DFT results

[DFT-r2SCAN] YMoFe (R3̄m): saturation magnetization = 0.24 T, P(E_F) = 0.0 %
[DFT-r2SCAN] Ca₂NiRh₄Sb₃ (P4̄m2): saturation magnetization = 0.066 T, P(E_F) = -7 %
[DFT-r2SCAN] Ti₂MnRu (P4/mmm): saturation magnetization = 0.14 T, P(E_F) = -54 %
[DFT-r2SCAN] chromium tetraphosphide (C2/c): saturation magnetization = 0.071 T, P(E_F) = -66 %
[DFT-r2SCAN] Ti₃Co₂Ir (P3̄m1): saturation magnetization = 0.37 T, P(E_F) = 69 %
[DFT-r2SCAN] MnPt₃Zn₄ (I4/mmm): saturation magnetization = 0.39 T, P(E_F) = -18 %
[DFT-r2SCAN] CaAg₂InF₈ (P2/m): saturation magnetization = 0.073 T, P(E_F) = -100 %
[DFT-r2SCAN] NaNiPu₂S₄ (Cmcm): saturation magnetization = 0.59 T, P(E_F) = 100 %